## BiCuI4 (space group P4122), (210) surface
DFT (r2SCAN) results
surface energy: 0.16 J/m²

## cubic HfO2 (space group Fm-3m)
DFT (r2SCAN) results
strongest Raman line: 593 cm-1
strongest Raman line percent of area: 100
strongest Raman line efficiency: 150 ×10⁻⁹ per cm per sr
total Raman efficiency: 150 ×10⁻⁹ per cm per sr
mean electronic permittivity: 4.91
measured: HfO2 (phase not stated): electronic permittivity = 4 (refractive index squared)

## RbSrVBr6 (space group P-31c)
hybrid DFT (HSE06) results
sizes of the largest moments within atomic spheres (V): 1.85 μB

## Au-Ga-Bi compound Au4GaBi5 (space group C2/m)
r²SCAN+rVV10 results
absorption of a small sphere in water (400 to 700 nm): 12 μm²/μm³
absorption of a small sphere in water (700 to 1350 nm): 2.8 μm²/μm³

## CsRb3Cu2P2 (space group Pm)
r²SCAN+rVV10 results
mean electron effective mass: 0.44 electron masses

## La7Sn (space group Fm-3m)
DFT (r2SCAN) results
reflectance (450 nm): 65 %
reflectance (550 nm): 71 %
reflectance (633 nm): 67 %
reflectance (650 nm): 67 %

## La3Sn4 (space group Cmcm)
DFT (r2SCAN) results
states at the Fermi level per eV per atom of its element (La 5d): 0.57
states at the Fermi level per eV per atom of its element (La 4f): 0.043
states at the Fermi level per eV per atom of its element (Sn 5s): 0.023
states at the Fermi level per eV per atom of its element (Sn 5p): 0.18

## La2Ag2SiGa (space group P3m1)
DFT (PBEsol) results
lowest optical phonon at the zone centre (negative if imaginary): 62.51 cm⁻¹

## Ca3CdS4 (space group Pmmm)
hybrid DFT (HSE06) results
formation energy: -1.87 eV per atom

## Sc2MnNiGa4 (space group Amm2)
DFT (r2SCAN) results
bulk modulus: 104 GPa

## yttrium scandium tungsten oxide Y5ScWO12 (space group P1)
DFT (r2SCAN) results
volume: 13.2 Å³ per atom

## EuCu2 (space group Imma)
DFT (r2SCAN) results
mean Bader basin volume (Eu): 19.8 Å³
mean Bader basin volume (Cu): 18.7 Å³

## La-Mg-In compound La3Mg2In (space group P4/mmm)
DFT (r2SCAN) results
mean Bader basin volume (La): 30.4 Å³
mean Bader basin volume (Mg): 29.8 Å³
mean Bader basin volume (In): 37.7 Å³

## SnH2F4 (space group Cc), 119Sn Mössbauer spectrum
r²SCAN+rVV10 results
isomer shift against CaSnO3 or SnO2 (Sn): 3.77 mm/s
quadrupole splitting (Sn): 1.97 mm/s
field gradient Vzz (Sn): -23.2 ×10²¹ V/m²
field gradient's asymmetry (Sn): 0.37

## huntite-type GdAl3(BO3)4, at 600 K
DFT (r2SCAN) results
lattice thermal conductivity within one 100 nm grain (a): 4.8 W/(m K)
lattice thermal conductivity within one 100 nm grain (b): 4.8 W/(m K)
lattice thermal conductivity within one 100 nm grain (c): 4.4 W/(m K)

## ZnP2O4H4 (space group Pmma), fluorine atom occupying an oxygen lattice site (F_{O}) (2-fold site), 1 in 16
DFT (LDA) results
remark: doubtful: it includes the strain energy of another functional's geometry
substitution energy: 2.46 eV

## TeSO4 (space group Ima2)
DFT (r2SCAN) results
density: 4.11 g/cm³

## Sr-Pd-Bi compound Sr3PdBi3 (space group C2/m)
r²SCAN+rVV10 results
states at the Fermi level: 0.43 per eV per atom

## 2H ε-GaSe, gallium vacancy (V_{Ga}), site 2g at 0 0 0.08
hybrid DFT (HSE06) results
remark: further charges may be stable
transition level above valence band (-1/-2): 1.79 eV
transition level below conduction band (-1/-2): 0.06 eV
transition level above valence band (-2/-3): 1.84 eV
transition level below conduction band (-2/-3): 0.00 eV

## Y-Th-Pd compound YThPd6 (space group P4/mmm)
DFT (r2SCAN) results
volume: 17.7 Å³ per atom

## LiHTe (space group P21/m)
DFT (r2SCAN) results
remark: doubtful: it relaxed to a cell whose proportions differ from the given one's by over 8%
formation energy: -0.42 eV per atom

## zinc ruthenium oxide ZnRu2O6 (space group P42/mnm)
DFT (r2SCAN) results
shear modulus: 78.7 GPa
Young's modulus: 210 GPa
Poisson ratio: 0.33
density: 6.31 g/cm³
hydrostatic bulk modulus: 207 GPa
universal anisotropy index: 3.3

## Rb3Pr3P4S16 (space group P-1)
r²SCAN+rVV10 results
electron mass (at 15° from [111]): 1.9 m_e
electron mass (at 21° from [10−1]): 28 m_e

## scandium zirconium tantalum carbide ScZr2TaC4 (space group P2/m)
DFT (r2SCAN) results
permittivity at 633 nm (ε1): 3.9
permittivity at 633 nm (ε2): 15

## Ru-Pt-Al compound Ru2PtAl3, (101)-oriented film, about 11 Å thick ({310} on the underlying cubic axes), with Si for the outermost Al
DFT (PBEsol) results
work function: 4.36 eV

## bilayer with WTeSe on top of GaSe
r²SCAN+rVV10 with HSE06 band edges results
remark: this method failed a lab check: barrier for holes
hole barrier from the lower sheet into the upper: -0.923 eV

## alpha-eucryptite (LiAlSiO4) (space group R3)
DFT (r2SCAN) results
strongest Raman line: 557 cm-1
strongest Raman line percent of area: 15
strongest Raman line efficiency: 7.5 ×10⁻⁹ per cm per sr
total Raman efficiency: 50 ×10⁻⁹ per cm per sr
mean electronic permittivity: 2.48

## La-Pt-Au-Al compound La2PtAuAl6 (space group P4mm)
DFT (r2SCAN) results
plasma frequency: 3.97 eV
rms Fermi velocity: 5.49 ×10⁵ m/s
resistivity times mean free path: 18.7 ×10⁻¹⁶ Ω m²
lowest plasma frequency: 3.41 eV
highest plasma frequency: 4.22 eV
resistivity times mean free path along best axis: 17.1 ×10⁻¹⁶ Ω m²

## Y-Co-Sn compound Y6CoSn2 (space group P31m), aluminum atom occupying a tin lattice site (Al_{Sn}), 1 in 6
hybrid DFT (HSE06) results
remark: doubtful: it includes the strain energy of another functional's geometry
substitution energy: 0.86 eV

## BaPb (space group Cmcm)
DFT (r2SCAN) results
bulk modulus: 27 GPa

## W6Fe7 mu phase
DFT (r2SCAN) results
bulk modulus: 218 GPa

## TlGeF5 (space group C2/c)
DFT (r2SCAN) results
distance to the next valence band: 0.27 eV